DFT (PBE) predicts that trigonal La$_2$Au$_2$GePb in No. 156 has a unit cell volume of 155.0 Å³ and a number of formula units Z of 1.

PET-OMAD-S (machine-learned potential) gives orthorhombic Ag$_3$CuAl$_8$ in No. 21 a unit cell volume (24 atoms) of 397.2 Å³.

MACE-MPA-0 (machine-learned potential) gives orthorhombic ZrHf$_3$O$_8$ in No. 65 a unit cell volume (24 atoms) of 309.3 Å³.

rev-vdW-DF2 gives trigonal SrK$_2$S$_2$ in No. 164 a unit cell volume of 149.1 Å³ and a number of atoms in the cell of 5.